Calculated properties

Within r²SCAN, Cu2 S2 Si1 Te2 Zn1 (No. 42) is found to have a volume of the unit cell (Z = 4) of 705.0 Å³. Within SevenNet-l3i5 (machine-learned potential), Al2 O6 Sc1 Y1 (No. 164) is found to have a cell volume (Z = 1) of 113.1 Å³ and a volume per atom of 11.31 Å³. Within r2SCAN+U, LiMnPO4·H2O (Pna21) is found to have a volume of the unit cell (Z = 4) of 451.2 Å³ and a volume per atom of 11.28 Å³. B3 AlSb was studied in PBEsol, where its unit-cell volume equals 233.3 Å³, its number of atoms in the cell equals 8 and its volume per atom equals 29.16 Å³. Within r²SCAN, Ga2 In1 Sb3 (No. 44) is found to have a unit cell volume (12 atoms) of 370.1 Å³. Hf2 N1 (No. 58) was studied in OFR2, where its conventional cell volume equals 90.30 Å³ and its number of atoms in the cell equals 6. P4 Sn3 (No. 215) was studied in LDA, where its unit-cell volume (Z = 1) equals 164.0 Å³. Ca2 Cl2 Si1 Sr1 (No. 71) was studied in HSE06, where its unit cell volume equals 343.5 Å³ and its number of atoms in the cell equals 12. Be1 S2 Zn1 (No. 115) was studied in LDA, where its volume of the unit cell (4 atoms) equals 64.37 Å³ and its volume per atom equals 16.09 Å³. CaAgNiF6 (C2/c) was studied in r2SCAN+U, where its volume of the unit cell (36 atoms) equals 488.5 Å³. Within PBE0, Ca1 Hf2 O6 Sr1 (No. 146) is found to have a cell volume (hexagonal axes, 30 atoms) of 423.9 Å³. Within SevenNet-0 (machine-learned potential), Co1 Mn1 Ni1 Pt1 (No. 25) is found to have a unit cell volume of 48.99 Å³, a number of atoms in the cell of 4 and a volume per atom of 12.25 Å³. Within PBE, C6 Si3 Ta2 W1 (No. 156) is found to have a volume of the unit cell of 146.3 Å³, a number of formula units Z of 1 and a volume per atom of 12.19 Å³. Cu1 Pt1 (No. 65) was studied in MEAM (force field) (remark: doubtful: it relaxed to a cell whose proportions differ from the given one's by over 8%), where its unit cell volume (Z = 2) equals 55.07 Å³. Within r2SCAN+rVV10, Cd1 Cs2 I6 Sr1 (No. 14) is found to have a unit cell volume of 1720 Å³, a number of atoms in the cell of 40 and a volume per atom of 43.00 Å³. YNiRhSn (F-43m) was studied in r²SCAN, where its volume of the unit cell equals 280.0 Å³ and its number of formula units Z equals 4.